DFT results

BaZnF4 [Pnma]; DFT (r2SCAN); bandgap pressure coefficient α$_{P}$: 25.7 meV/GPa; computed change in band gap per unit volumetric strain: -1.41 eV; computed direct band gap deformation potential ∂E$_{g}$,dir/∂ln V: -1.11 eV; B: 54.8 GPa
amorphous Ge2As3Se5, electrons trapped by the film itself, mean over sites; DFT (r2SCAN) (remark: the same calculation in HSE06 missed its lab check; a learned potential made the glass); acceptor ionization energy (0/1−): 0.94 eV; (1−/2−) thermodynamic transition level above the valence band edge: 0.88 eV; (0/2−) thermodynamic transition level above the valence band edge: 0.91 eV
Ag$_{2}$LiPdZr$_{8}$ [I4/mmm, tetragonal], sheared by +3% between the [100] and [001] axes; DFT (r2SCAN) (remark: without LO-TO splitting); highest optical phonon frequency at Γ: 414 1/cm
amorphous Co80Hf20; DFT (r2SCAN) (remark: a learned potential made the glass); density ρ: 10.741 g/cm3; formation energy relative to the pure elements: -0.058 eV/atom
IrSiTe [P2$_{1}$/c, monoclinic], mobile electrons; r2SCAN with spin–orbit coupling (remark: The undoped crystal's own electrons and holes change the coefficient by 10 μV/K or more up to 10¹⁸ per cm³ at 900 K, and the second set's often at heavier doping and lower temperature too. Those values hang on the gap, and on giving electrons and holes the same relaxation time. r2SCAN usually makes a gap too narrow. HSE06 gives these bands a gap of 1.51 eV); Seebeck coefficient at 900 K and a carrier concentration of 1e+18 cm⁻³: -525 μV K⁻¹; Seebeck coefficient at 900 K and a carrier concentration of 1e+19 cm⁻³: -575 μV K⁻¹; Seebeck coefficient at 900 K and a carrier concentration of 1e+20 cm⁻³: -381 μV K⁻¹; Seebeck coefficient at 900 K and a carrier concentration of 1e+21 cm⁻³: -190 μV K⁻¹
Rh$_{7}$Sb$_{6}$Yb$_{4}$ [Im$\bar{3}$m, cubic]; DFT (r2SCAN); imaginary part of the dielectric constant due to interband transitions at 0.5 eV: 61; imaginary part of the dielectric constant due to interband transitions at 0.75 eV: 38; imaginary part of the dielectric constant due to interband transitions at 1 eV: 35; imaginary part of the dielectric constant due to interband transitions at 1.25 eV: 28; imaginary part of the dielectric constant due to interband transitions at 1.5 eV: 25; imaginary part of the dielectric constant due to interband transitions at 2 eV: 19
CaPb$_{7}$Se$_{8}$ [P4/mmm, tetragonal], well-separated dopants; optPBE-vdW (remark: doubtful: it includes the strain energy of another functional's geometry); pair interaction energy (negative = attractive): -0.019 eV
C$_{22}$H$_{22}$CoN$_{4}$O$_{6}$ [P$\bar{1}$, triclinic]; r2SCAN+rVV10; C$_{24}$: 4.3 GPa; C$_{25}$: -0.2 GPa; C$_{26}$: -4.6 GPa; C$_{34}$: -0.8 GPa; C$_{35}$: 14.0 GPa; C$_{36}$: -4.2 GPa
C$_{14}$H$_{10}$F$_{2}$N$_{2}$O$_{2}$ [P2$_{1}$/c, monoclinic]; r2SCAN+rVV10; splitting of the top two valence bands: 0.00 eV
Ag2In2SeS3 [C2], (110) surface, ending in S over In, from the bulk band edges; hybrid DFT (HSE06); CBM depth below vacuum: 5.07 eV
Ca2AgGa3Al4 [P-4m2]; DFT (r2SCAN) (remark: metallic, and in good metals electrons carry most of the heat); B/G ratio: 1.81; v$_{l}$: 5.26 km s⁻¹; v$_{t}$: 2.97 km s⁻¹; average sound speed v$_{avg}$: 3.30 km s⁻¹; T$_{D}$: 362 K; κ$_{L}$,min: 0.85 W m⁻¹ K⁻¹
Ta3VW [C2/m]; DFT (r2SCAN); number of electrons in occupied 5d states per Ta atom: 4.0; occupied Ta 5d band centre relative to E$_{F}$: -1.99 eV; number of electrons in occupied 3d states per V atom: 3.8; occupied V 3d band centre relative to E$_{F}$: -1.40 eV; number of electrons in occupied 5d states per W atom: 5.1; occupied W 5d band centre relative to E$_{F}$: -2.06 eV